First-principles data

1. VMn6SbO12 (space group C2/m): r2SCAN (remark: another spin order may be lower) net magnetic moment per formula unit 26.0 μB
2. Ag1 Te2 Tm1 (space group P-3m1): HSEsol (remark: 4f moments left out) magnetic moment 0.00 μB per formula unit
3. SbSi6N7 (space group P31c): HSE06 total spin moment 0.00 μB/formula unit
4. Sr2BiMnS5 (space group Cmc21): r2SCAN net magnetic moment 0.00 μB/formula unit
5. Co6 Fe2 Pt1 (space group C2/m): PBEsol (remark: another spin order may be lower) net moment per formula unit 15.29 μB
6. Mn2Fe4AlSn5 (space group Immm): r2SCAN (remark: another spin order may be lower) total magnetic moment per formula unit 14.11 μB
7. B8 Cl1 N3 Sc8 (space group P-3m1): r2SCAN magnetic moment 0.00 μB per formula unit
8. In1 P1 S2 Se2 (space group P21): HSE06+D3 net moment 0.00 μB per formula unit